formula & symmetry & system & theory & remark & result \\
\hline
AgCu$_2$PSe$_4$ & #121 & holes & r2SCAN+SOC & The undoped crystal's own electrons and holes change the coefficient by 10 μV/K or more up to 10¹⁸ per cm³ at 600 K and up to 10¹⁹ at 900 K, and the second set's often at heavier doping and lower temperature too. Those values, of which some even have their sign reversed, hang on the gap, and on giving electrons and holes the same relaxation time. r2SCAN usually makes a gap too narrow. HSE06 gives these bands a gap of 1.22 eV & Seebeck coefficient at 900 K (doping 1e+18 per cm³) -83 μV/K; Seebeck coefficient at 900 K (doping 1e+19 per cm³) 400 μV/K; Seebeck coefficient at 900 K (doping 1e+20 per cm³) 355 μV/K; Seebeck coefficient at 900 K (doping 1e+21 per cm³) 180 μV/K \\
ZnO & #216 & electrons & r2SCAN+SOC & - & Seebeck coefficient at 900 K (doping 1e+18 per cm³) -427 μV/K; Seebeck coefficient at 900 K (doping 1e+19 per cm³) -238 μV/K; Seebeck coefficient at 900 K (doping 1e+20 per cm³) -91 μV/K \\
Sr$_5$(AsO$_4$)$_3$F apatite & - & holes & r2SCAN+SOC & The holes are so heavy that they may hop rather than move in bands, which the calculation assumes & Seebeck coefficient at 900 K (doping 1e+18 per cm³) 848 μV/K; Seebeck coefficient at 900 K (doping 1e+19 per cm³) 649 μV/K; Seebeck coefficient at 900 K (doping 1e+20 per cm³) 451 μV/K; Seebeck coefficient at 900 K (doping 1e+21 per cm³) 253 μV/K \\
BiScS$_3$ & #161 & electrons & r2SCAN+SOC & The undoped crystal's own electrons and holes change the coefficient by 10 μV/K or more up to 10¹⁸ per cm³ at 900 K, and the second set's often at heavier doping and lower temperature too. Those values hang on the gap, and on giving electrons and holes the same relaxation time. r2SCAN usually makes a gap too narrow. HSE06 gives these bands a gap of 1.61 eV & Seebeck coefficient at 900 K (doping 1e+18 per cm³) -626 μV/K; Seebeck coefficient at 900 K (doping 1e+19 per cm³) -473 μV/K; Seebeck coefficient at 900 K (doping 1e+20 per cm³) -278 μV/K; Seebeck coefficient at 900 K (doping 1e+21 per cm³) -101 μV/K \\
HPC-Bi$_2$O$_3$ & - & electrons & r2SCAN+SOC & - & Seebeck coefficient at 900 K (doping 1e+18 per cm³) -632 μV/K; Seebeck coefficient at 900 K (doping 1e+19 per cm³) -436 μV/K; Seebeck coefficient at 900 K (doping 1e+20 per cm³) -251 μV/K; Seebeck coefficient at 900 K (doping 1e+21 per cm³) -103 μV/K \\
KMgSb & #129 & electrons & r2SCAN+SOC & - & Seebeck coefficient at 900 K (doping 1e+18 per cm³) -569 μV/K; Seebeck coefficient at 900 K (doping 1e+19 per cm³) -375 μV/K; Seebeck coefficient at 900 K (doping 1e+20 per cm³) -210 μV/K; Seebeck coefficient at 900 K (doping 1e+21 per cm³) -123 μV/K \\
YS2 & C2/m & holes & r2SCAN+SOC & - & Seebeck coefficient at 900 K (doping 1e+18 per cm³) 773 μV/K; Seebeck coefficient at 900 K (doping 1e+19 per cm³) 574 μV/K; Seebeck coefficient at 900 K (doping 1e+20 per cm³) 377 μV/K; Seebeck coefficient at 900 K (doping 1e+21 per cm³) 191 μV/K \\
Ag$_3$(SeO$_4$)F & #215 & electrons & HSE06+SOC & - & Seebeck coefficient at 900 K (doping 1e+18 per cm³) -508 μV/K; Seebeck coefficient at 900 K (doping 1e+19 per cm³) -312 μV/K; Seebeck coefficient at 900 K (doping 1e+20 per cm³) -135 μV/K \\
Li2SnS3 & C2/c & electrons & HSE06+SOC & - & Seebeck coefficient at 900 K (doping 1e+18 per cm³) -692 μV/K; Seebeck coefficient at 900 K (doping 1e+19 per cm³) -495 μV/K; Seebeck coefficient at 900 K (doping 1e+20 per cm³) -300 μV/K; Seebeck coefficient at 900 K (doping 1e+21 per cm³) -122 μV/K \\
Ca$_2$Nb$_2$O$_7$ & #227 & holes & r2SCAN+SOC & - & Seebeck coefficient at 900 K (doping 1e+18 per cm³) 817 μV/K; Seebeck coefficient at 900 K (doping 1e+19 per cm³) 619 μV/K; Seebeck coefficient at 900 K (doping 1e+20 per cm³) 420 μV/K; Seebeck coefficient at 900 K (doping 1e+21 per cm³) 223 μV/K \\
AgCuAl$_2$Se$_4$ & #121 & electrons & r2SCAN+SOC & - & Seebeck coefficient at 900 K (doping 1e+18 per cm³) -410 μV/K; Seebeck coefficient at 900 K (doping 1e+19 per cm³) -222 μV/K; Seebeck coefficient at 900 K (doping 1e+20 per cm³) -83 μV/K \\
Y$_3$In$_3$TiS$_8$ & #166 & electrons & r2SCAN+SOC & The undoped crystal's own electrons and holes change the coefficient by 10 μV/K or more up to 10²⁰ per cm³ at 300 K, up to 10²⁰ at 600 K and up to 10²¹ at 900 K, and the second set's often at heavier doping and lower temperature too. Those values, of which some even have their sign reversed, hang on the gap, and on giving electrons and holes the same relaxation time. r2SCAN usually makes a gap too narrow. HSE06 gives these bands a gap of 0.30 eV & Seebeck coefficient at 900 K (doping 1e+18 per cm³) 71 μV/K; Seebeck coefficient at 900 K (doping 1e+19 per cm³) 65 μV/K; Seebeck coefficient at 900 K (doping 1e+20 per cm³) -9 μV/K; Seebeck coefficient at 900 K (doping 1e+21 per cm³) -123 μV/K \\
C$_6$H$_6$CdN$_4$O$_4$ & #2 & electrons & HSE06+SOC & The electrons are so heavy that they may hop rather than move in bands, which the calculation assumes & Seebeck coefficient at 900 K (doping 1e+18 per cm³) -762 μV/K; Seebeck coefficient at 900 K (doping 1e+19 per cm³) -563 μV/K; Seebeck coefficient at 900 K (doping 1e+20 per cm³) -364 μV/K; Seebeck coefficient at 900 K (doping 1e+21 per cm³) -165 μV/K \\
KAg$_2$SbS$_4$ & #121 & electrons & r2SCAN+SOC & The undoped crystal's own electrons and holes change the coefficient by 10 μV/K or more up to 10¹⁸ per cm³ at 900 K, and the second set's often at heavier doping and lower temperature too. Those values hang on the gap, and on giving electrons and holes the same relaxation time. r2SCAN usually makes a gap too narrow. HSE06 gives these bands a gap of 1.28 eV & Seebeck coefficient at 900 K (doping 1e+18 per cm³) -306 μV/K; Seebeck coefficient at 900 K (doping 1e+19 per cm³) -279 μV/K; Seebeck coefficient at 900 K (doping 1e+20 per cm³) -120 μV/K \\
ordered In$_{0.25}$Al$_{0.75}$BO$_3$ & #155 & holes & r2SCAN+SOC & The holes are so heavy that they may hop rather than move in bands, which the calculation assumes & Seebeck coefficient at 900 K (doping 1e+18 per cm³) 872 μV/K; Seebeck coefficient at 900 K (doping 1e+19 per cm³) 673 μV/K; Seebeck coefficient at 900 K (doping 1e+20 per cm³) 475 μV/K; Seebeck coefficient at 900 K (doping 1e+21 per cm³) 276 μV/K \\
La$_5$Pb$_3$P & #193 & electrons & r2SCAN+SOC & The undoped crystal's own electrons and holes change the coefficient by 10 μV/K or more up to 10²⁰ per cm³ at 300 K, up to 10²¹ at 600 K and up to 10²¹ at 900 K, and the second set's often at heavier doping and lower temperature too. Those values hang on the gap, and on giving electrons and holes the same relaxation time. r2SCAN can close a real gap. HSE06 gives these bands no gap & Seebeck coefficient at 900 K (doping 1e+18 per cm³) -37 μV/K; Seebeck coefficient at 900 K (doping 1e+19 per cm³) -38 μV/K; Seebeck coefficient at 900 K (doping 1e+20 per cm³) -45 μV/K; Seebeck coefficient at 900 K (doping 1e+21 per cm³) -81 μV/K \\
MgSb$_4$Se$_7$ & #12 & holes & HSE06+SOC & - & Seebeck coefficient at 900 K (doping 1e+19 per cm³) 440 μV/K; Seebeck coefficient at 900 K (doping 1e+20 per cm³) 301 μV/K; Seebeck coefficient at 900 K (doping 1e+21 per cm³) 115 μV/K \\
C$_4$H$_6$ClLiO$_6$ & #2 & electrons & HSE06+SOC & The electrons are so heavy that they may hop rather than move in bands, which the calculation assumes & Seebeck coefficient at 900 K (doping 1e+18 per cm³) -788 μV/K; Seebeck coefficient at 900 K (doping 1e+19 per cm³) -589 μV/K; Seebeck coefficient at 900 K (doping 1e+20 per cm³) -390 μV/K; Seebeck coefficient at 900 K (doping 1e+21 per cm³) -188 μV/K \\
2H-CuAlO$_2$ & - & holes & HSE06+SOC & - & Seebeck coefficient at 900 K (doping 1e+18 per cm³) 902 μV/K; Seebeck coefficient at 900 K (doping 1e+19 per cm³) 704 μV/K; Seebeck coefficient at 900 K (doping 1e+20 per cm³) 505 μV/K; Seebeck coefficient at 900 K (doping 1e+21 per cm³) 304 μV/K \\
PbSbF7 & P-1 & electrons & HSE06+SOC & - & Seebeck coefficient at 900 K (doping 1e+18 per cm³) -666 μV/K; Seebeck coefficient at 900 K (doping 1e+19 per cm³) -468 μV/K; Seebeck coefficient at 900 K (doping 1e+20 per cm³) -272 μV/K; Seebeck coefficient at 900 K (doping 1e+21 per cm³) -92 μV/K \\
HgSO$_4$ & #31 & electrons & HSE06+SOC & - & Seebeck coefficient at 900 K (doping 1e+18 per cm³) -519 μV/K; Seebeck coefficient at 900 K (doping 1e+19 per cm³) -323 μV/K; Seebeck coefficient at 900 K (doping 1e+20 per cm³) -144 μV/K \\
TiRhAs & #216 & holes & HSE06+SOC & - & Seebeck coefficient at 900 K (doping 1e+18 per cm³) 741 μV/K; Seebeck coefficient at 900 K (doping 1e+19 per cm³) 543 μV/K; Seebeck coefficient at 900 K (doping 1e+20 per cm³) 348 μV/K; Seebeck coefficient at 900 K (doping 1e+21 per cm³) 171 μV/K \\
Ba$_3$ZnSb$_2$O$_9$ & #194 & holes & r2SCAN+SOC & - & Seebeck coefficient at 900 K (doping 1e+18 per cm³) 829 μV/K; Seebeck coefficient at 900 K (doping 1e+19 per cm³) 630 μV/K; Seebeck coefficient at 900 K (doping 1e+20 per cm³) 432 μV/K; Seebeck coefficient at 900 K (doping 1e+21 per cm³) 235 μV/K \\
PbO$_2$ & #62 & electrons & r2SCAN+SOC & The undoped crystal's own electrons and holes change the coefficient by 10 μV/K or more up to 10¹⁹ per cm³ at 300 K, up to 10¹⁹ at 600 K and up to 10²⁰ at 900 K, and the second set's often at heavier doping and lower temperature too. Those values hang on the overlap, and on giving electrons and holes the same relaxation time. r2SCAN can close a real gap & Seebeck coefficient at 900 K (doping 1e+18 per cm³) -59 μV/K; Seebeck coefficient at 900 K (doping 1e+19 per cm³) -60 μV/K; Seebeck coefficient at 900 K (doping 1e+20 per cm³) -61 μV/K \\